First-principles data

Rh3Si5 (space group C2/m), no spin by r²SCAN -> calculated density 6.16 g/cm^3, cohesive energy 5.52 eV atom⁻¹, Fermi-level density of states 0.167 per eV per atom
Ba3ErSb3 (space group C2/c) by HSE (remark: 4f levels left out) -> theoretical band-gap energy 0.67 eV
Y₂Fe₃Ir₂B₄ (space group No. 69) by r²SCAN -> theoretical energy gap including spin-orbit interaction 0.00 eV
Y6In2N (space group Fm-3m) by r²SCAN -> Y 4d orbital occupancy per atom 1.9, occupied Y 4d band center relative to the Fermi level -1.76 eV, In 5s orbital occupancy per atom 1.2, occupied In 5s band center relative to the Fermi level -5.91 eV, In 5p orbital occupancy per atom 2.6, occupied In 5p band center relative to the Fermi level -1.86 eV
Mg2TaN3 (space group C2/m), Li on Mg's site, site 2d at 0 0.5 0.5, in the growth that favours it most by r²SCAN with HSE06 band edges -> formation energy for E_F in the middle of the band gap 0.78 eV
K8Ba4Y4Se11SI3Br (space group P21/m) by HSE -> theoretical band-gap energy 2.85 eV
LiB₂N₂H₁₁ (space group No. 14) by r²SCAN+rVV10 shifted to the HSE06 gap -> n_∞ 1.57, ε_∞ 2.47, real refractive index (589 nm) 1.59, optical anisotropy Δn in the long-wavelength limit 0.036, optical birefringence at 589 nm 0.037, reciprocal dispersive power 55
Ca₃Au₂ (space group No. 127) by r²SCAN -> luminous transmittance T_lum for a 10 nm thin film 47 %, hyperbolic window width 0.00 eV, mean imaginary dielectric constant ε₂ due to interband transitions at wavelengths of 800 to 2500 nm 38
Na₂MgZnB₂N₄ (space group No. 21) by GGA-PBEsol -> CBM effective mass 0.45 m₀
HfTa₃C₄ (space group No. 221) by GGA-PBEsol -> electronic DOS in a window of about ±0.2 eV centered on the Fermi energy 0.279 states/eV per atom
Zr5Si3N (space group P63/mcm) by linear response in r²SCAN -> electron-phonon coupling constant λ 0.45
GeSb2Te4 (space group R3m) by r²SCAN+SOC (remark: The undoped crystal's own electrons and holes change the coefficient by 10 μV/K or more up to 10¹⁹ per cm³ at 300 K, up to 10²⁰ at 600 K and up to 10²⁰ at 900 K, and the second set's often at heavier doping and lower temperature too. Those values hang on the overlap, and on giving electrons and holes the same relaxation time. r2SCAN can close a real gap. HSE06 gives these bands no gap) -> σ_a/τ (undoped, 300 K) 5.7 ×10¹⁸ per Ω m s, σ_a/τ (undoped, 600 K) 7.5 ×10¹⁸ per Ω m s, σ_a/τ (undoped, 900 K) 10 ×10¹⁸ per Ω m s, ratio of c-axis electrical conductivity to relaxation time at 300 K without doping 2.7 ×10¹⁸ per Ω m s, ratio of c-axis electrical conductivity to relaxation time at 600 K without doping 3.0 ×10¹⁸ per Ω m s, ratio of c-axis electrical conductivity to relaxation time at 900 K without doping 4.0 ×10¹⁸ per Ω m s